First-principles data

* hexagonal Ba3(BO3)As (space group P6_3/mmc), carbon at the arsenic position: r²SCAN with HSE06 band edges no. of unpaired electrons for defect charge +2 3, no. of unpaired electrons for defect charge +1 2, no. of unpaired electrons for defect charge 0 1, no. of unpaired electrons for defect charge -1 0.00
* orthorhombic KAuSe (space group Cmcm), barium at the potassium position: r²SCAN+rVV10 with HSE06 band edges no. of unpaired electrons for defect charge +1 0.00, no. of unpaired electrons for defect charge 0 1, no. of unpaired electrons for defect charge -1 0.00